{"formula": "HfZrTa2V4Ge4", "sg": "#107", "xc": "PBEsol", "cell volume V [Å³]": 372.5, "number of formula units Z": 2, "volume per atom [Å³]": 15.52}
{"formula": "NaSbSe2", "sg": "#166", "xc": "PET-OMat-S (machine-learned potential)", "cell volume V (hexagonal axes, 12 atoms) [Å³]": 317.6}
{"formula": "Ti2RuB2", "sg": "#127", "xc": "TPSS", "cell volume V [Å³]": 108.2, "number of atoms in the cell": 10}
{"formula": "scandium orthotantalate", "sg": "#65", "xc": "optB88-vdW", "cell volume V (12 atoms) [Å³]": 144.6, "volume per atom [Å³]": 12.05}
{"formula": "HfCuPb", "sg": "#194", "xc": "PBEsol", "cell volume V (6 atoms) [Å³]": 112.1, "volume per atom [Å³]": 18.68}
{"formula": "BeIn2P2S", "sg": "#187", "xc": "SevenNet-0 (machine-learned potential)", "cell volume V [Å³]": 138.5, "number of formula units Z": 1}
{"formula": "CsNaPd4P4", "sg": "#38", "xc": "r2SCAN", "cell volume V [Å³]": 447.0, "number of formula units Z": 2}
{"formula": "BaIn6", "sg": "#65", "xc": "PBEsol", "cell volume V [Å³]": 404.0, "number of atoms in the cell": 14}
{"formula": "GaAl2P2N", "sg": "#156", "xc": "PBE", "cell volume V [Å³]": 103.6, "number of formula units Z": 1, "volume per atom [Å³]": 17.27}
{"formula": "tantalum monophosphide", "sg": "#186", "xc": "r2SCAN", "cell volume V (4 atoms) [Å³]": 78.22}
{"formula": "titanium(II) selenide", "sg": "#187", "xc": "GFN1-xTB (tight binding)", "cell volume V (Z = 1) [Å³]": 35.95, "volume per atom [Å³]": 17.97}
{"formula": "Pb3S2Se", "sg": "#164", "xc": "LDA", "cell volume V [Å³]": 155.3, "number of formula units Z": 1, "volume per atom [Å³]": 25.89}